Calculated properties

Crystal; Space group; Theory; Spontaneous polarization P_s [μC cm⁻²]; Switching energy barrier ΔE (upper limit) [meV per atom]; Potential-well depth of the polar phase (upper limit) [meV per atom]; Intrinsic coercive field E_c (upper bound) [MV/cm]; Total-energy difference E(nonpolar reference) − E(polar) [meV per atom]
orthorhombic calcium tantalum oxynitride; Pmc2₁, No. 26; r2SCAN; 27.9; 11.8; 11.8; 8.5; 11.8
CaSb2S4; C2; r2SCAN+rVV10; 14.3; 13.4; 13.4; 9.3; 13.4